compound; space group; system; theory; remark; result
Cs3SrPtBi; Pmn21; -; r2SCAN+rVV10; -; volume per atom 42 Å3/atom
barium nickel iridium silicide (Ba2NiIrSi2); P-4m2, tetragonal; -; r2SCAN+rVV10; -; heat of formation -0.7 eV atom⁻¹
B3Eu4LiN6; Im-3m, cubic; neutral N vacancy defect, μ_N at the N-rich limit; r2SCAN; -; "unrelaxed E_form 3.78 eV; net magnetic moment change Δμ 1 Bohr magnetons"
intermetallic WMo2Re; Fm-3m, cubic; -; r2SCAN; -; calculated bandgap energy 0.0 eV
SeTe4Zn5; P3m1, trigonal; electrons as charge carriers; r2SCAN with spin–orbit coupling; The undoped crystal's own electrons and holes change the coefficient by 10 μV/K or more up to 10¹⁸ per cm³ at 900 K, and the second set's often at heavier doping and lower temperature too. Those values hang on the gap, and on giving electrons and holes the same relaxation time. r2SCAN usually makes a gap too narrow. HSE06 gives these bands a gap of 1.22 eV; "thermopower at 600 K for a doping level of 1e+18 cm⁻³ -363 μV K⁻¹; thermopower at 600 K for a doping level of 1e+19 cm⁻³ -172 μV K⁻¹; thermopower at 600 K for a doping level of 1e+20 cm⁻³ -40 μV K⁻¹"
lithium lead manganese chloride (Li2PbMnCl6); P-1, triclinic; uud state; HSE06; -; net magnetic moment μ 0.2 μB per atom
Fm-3m CeO2(110) on P2/c InTaO4(110); -; -; r2SCAN+rVV10; -; "interfacial work of separation 2.77 J/m²; shortest nearest-neighbor distance across the interface 2.03 Å; interface dipole potential step ΔV -2.08 eV"
Nb2CS2; P-3m1; -; r2SCAN+rVV10; -; "layer strain upon isolation from the bulk 0.0 %; stacking period per layer in the parent crystal 8.64 Å; nearest atom-pair distance across the interlayer gap 3.56 Å"
Ac3Cl3NbO6; P21/m, monoclinic; -; r2SCAN; -; heat of formation -3.2 eV atom⁻¹
ScInCaSe3; Cmcm; -; r2SCAN; -; "relative permittivity ε_r (electronic contribution, averaged over directions) 7.872; orientationally averaged refractive index in the long-wavelength limit 2.806"
C8H20Cl4CuN2O4; P21/c, monoclinic; -; r2SCAN+rVV10; -; "electron effective mass along c 2.6 m0; m_e* along b 2.9 m0"
zirconium titanium nitride (ZrTiN2); Cm, monoclinic; -; PBEsol; -; volume per atom 11 Å3/atom